CdPuO6H2 (P1) | r²SCAN | hole effective mass along a direction 7° from [01−1] 2.0 mₑ | hole effective mass along a direction 5° from [1−10] 3.8 mₑ
BaPd2Zn (R-3m) | r²SCAN | modulus of rigidity 23.4 GPa | Young modulus 61.4 GPa | negative ratio of transverse to axial strain 0.31 | mass density 7.37 g/cm^3 | bulk modulus B 53.2 GPa | universal elastic anisotropy index 1.2
Cs2LaYSe4 (P2/m) | r²SCAN+rVV10 | m_h at 4° to [100] 0.62 mₑ | hole eff. mass (b direction) 0.80 mₑ | hole effective mass at 4° from the c* axis 3.7 mₑ
In2AuMg (Cmcm) | r²SCAN | DOS at E_F 0.33 per eV per atom
W2AlLiN4 (Pnnm) | r²SCAN | magnetic moment per atom 0.00 Bohr magnetons per atom
RhCuRb2Cl6 (Fm-3m) | r²SCAN | average phonon frequency of the Rb atoms 72 1/cm | average phonon frequency of the Cu atoms 88 1/cm | average phonon frequency of the Rh atoms 176 1/cm | average phonon frequency of the Cl atoms 154 1/cm
Tl2YbP4O12 (I-4) | r²SCAN | electric field gradient V_zz at Tl 8.47 ×10²¹ V/m² | quadrupole asymmetry parameter for thallium 0.33 | electric field gradient V_zz at P -8.18 ×10²¹ V/m² | quadrupole asymmetry parameter for phosphorus 0.56
Nb2CoP (P21/m) | r²SCAN | modulus of rigidity 119 GPa | Young modulus 304 GPa | negative ratio of transverse to axial strain 0.27 | mass density 7.93 g/cm^3 | bulk modulus B 224 GPa | universal elastic anisotropy index 0.23
BiNi4Mn4Sb3 (P-43m) | GGA-PBEsol | maximum site-projected spin moment 3.690 μ_B | ν_VRH 0.314 | polycrystalline longitudinal sound velocity 4.759 km/s | isotropic aggregate V_S 2.478 km/s | Debye temperature (elastic) 322.7 K
NbPd3Ge2 (P63/mmc) | MS2 (remark: doubtful: it includes the strain energy of another functional's geometry) | formation enthalpy -0.42 eV per atom
NpPa3Cs4S12 (Im-3m) | r²SCAN+rVV10 | magnetic moment per atom 0.00 Bohr magnetons per atom
RuV3Zr2 (10-10) (P63/mmc), 4.5 Å thick | SG4 | work function φ 3.36 eV
delafossite PtCoO2(01-12) on top of cuprite Cu2O(110) | r²SCAN+rVV10 with HSE06 band edges (remark: this method failed a lab check: a barrier's change between two metals on one substrate) | n-type Schottky barrier height 1.11 eV | p-type Schottky barrier height 0.845 eV
FeCrMo (R-3m) | r²SCAN | 4d orbital population per Mo atom (occupied states) 5.3 | E_F-referenced center of mass of the occupied Mo 4d partial DOS -2.49 eV | 3d orbital population per Cr atom (occupied states) 5.1 | E_F-referenced center of mass of the occupied Cr 3d partial DOS -2.37 eV | 3d orbital population per Fe atom (occupied states) 6.7 | E_F-referenced center of mass of the occupied Fe 3d partial DOS -2.83 eV
rock-salt BaSe (Fm-3m), Ba migration by the vacancy mechanism, charge: 2, path: the easiest | r²SCAN+rVV10 on a learned potential's paths | migration energy ΔE_m 1.73 eV
ZrMnF6 (R-3) | HSE | largest absolute integrated magnetization in any Mn atomic sphere 4.29 μ_B